DFT results

crystal; symmetry; method; result
chalcopyrite MgSiP2; I-42d; revPBE; "volume of the unit cell (Z = 4) 344.8 Å³; volume per atom 21.55 Å³"
Cd₅SeTe₄; R3m; Stillinger-Weber (force field); unit cell volume (hexagonal axes, 30 atoms) 980.0 Å³
Bi₄Se₃S₃; R3m; r2SCAN+D4; "volume of the unit cell (hexagonal axes) 833.7 Å³; number of formula units Z 3"
Sr2UCu2S5; C2/m; r²SCAN; "unit cell volume 435.3 Å³; number of atoms in the cell 20; volume per atom 21.76 Å³"
FeZnPb2O6; R3; PET-OMat-S (machine-learned potential); "unit-cell volume (hexagonal axes) 391.2 Å³; number of atoms in the cell 30"
Al₂GaCl₉; P-3m1; PET-MAD-S 1.6 (machine-learned potential); "volume of the conventional unit cell 306.9 Å³; number of atoms in the cell 12; volume per atom 25.57 Å³"
Ca₃Li₄Ge₂N₆; C2/m; r²SCAN; "volume of the conventional unit cell 350.7 Å³; number of atoms in the cell 30"
NiTiMg; P4/nmm; r²SCAN; unit-cell volume (Z = 2) 93.72 Å³
Co₃Ho₂Si₅; C2/c; r²SCAN; "unit-cell volume 577.6 Å³; number of formula units Z 4"
NbAlO₄; Pnc2; PET-OMAD-S (machine-learned potential); "unit cell volume 121.0 Å³; number of formula units Z 2; volume per atom 10.08 Å³"
Co3Mn4O14; P42/mnm; r2SCAN+U+rVV10; "unit cell volume (Z = 2) 373.0 Å³; volume per atom 8.880 Å³"
antifluorite Mg2Ge; Fm-3m; r²SCAN; "unit cell volume 258.1 Å³; number of atoms in the cell 12"
ZnCdPdEu; F-43m; GGA-PBEsol; unit cell volume (Z = 4) 318.5 Å³
Ba2Ga4TeSe7; Pm; GGA-PBEsol; "unit cell volume 403.8 Å³; number of formula units Z 1; volume per atom 28.84 Å³"
Ag2AlBO4; I-4; GGA-PBEsol; conventional cell volume (16 atoms) 172.0 Å³
NaGe₂N₃; Imm2; r²SCAN; "cell volume V 146.5 Å³; number of formula units Z 2; volume per atom 12.21 Å³"
ZnSc2SnO6; R3; SevenNet-l3i5 (machine-learned potential); unit cell volume (hexagonal axes, Z = 3) 360.1 Å³
Rh₂NiSb₃; R-3c; r2SCAN+rVV10; "volume of the conventional unit cell (hexagonal axes) 662.4 Å³; number of formula units Z 6; volume per atom 18.40 Å³"
Pb₂SSe; R-3m; rev-vdW-DF2; "unit cell volume (hexagonal axes) 334.6 Å³; number of formula units Z 3; volume per atom 27.88 Å³"
CuCsRbBr₄; I-4m2; GGA-PBEsol; cell volume (Z = 2) 525.6 Å³
NbYSi; P4/nmm; GGA-PBEsol; "cell volume (Z = 2) 121.0 Å³; volume per atom 20.17 Å³"
KNCO; R3m; HSE; "unit-cell volume (hexagonal axes) 244.8 Å³; number of formula units Z 3"
Ti₂ThN₄; Pm; r²SCAN; "unit cell volume 91.49 Å³; number of formula units Z 1"
Al₄Ga₂Ru₉Fe₂Ta; P-1; r²SCAN; unit-cell volume (Z = 1) 243.0 Å³